| crystal | symmetry | theory | result |
|---|---|---|---|
| PtZn$_5$ | C2/m | r2SCAN | energy above the hull (EAH) 54 meV per atom; cohesive energy 2.44 eV atom⁻¹; DOS at E$_F$ 0.22 per eV per atom; bare Sommerfeld coefficient 3.12 mJ/(mol K²); mass density 10.34 g cm⁻³; formation energy per atom including spin-orbit coupling -0.260 eV atom⁻¹ |
| Sc$_5$Ni$_2$In$_4$ | Pbam | r2SCAN | energy above the hull (EAH) 0.0 meV per atom; cohesive energy 4.14 eV atom⁻¹; DOS at E$_F$ 0.48 per eV per atom; bare Sommerfeld coefficient 12.3 mJ/(mol K²); mass density 6.13 g cm⁻³ |